Calculated properties

Q: What does LDA give for 2H-S$_{2}$Sn [P$\bar{3}$m1]?
A: The volume of the unit cell (3 atoms) is 64.73 Å³.